* CaNi3(P2O7)2 in #14: r2SCAN+U modulus of rigidity (G) 59.6 GPa, Young's modulus 152 GPa, ν 0.27, mass per unit volume 3.87 g cm⁻³, bulk modulus (K) 109 GPa, Ranganathan–Ostoja-Starzewski anisotropy index 0.18
* defect chalcopyrite ZnGa2Te4 in #82: DFT (r2SCAN) modulus of rigidity (G) 22 GPa, Young's modulus 55 GPa
* Sc2PTe in #166: DFT (r2SCAN) modulus of rigidity (G) 56.8 GPa, Young's modulus 139 GPa, ν 0.22, mass per unit volume 4.71 g cm⁻³, bulk modulus (K) 83.7 GPa, Ranganathan–Ostoja-Starzewski anisotropy index 0.35
* AsS2 in #5: DFT (r2SCAN) modulus of rigidity (G) 7 GPa, Young's modulus 18 GPa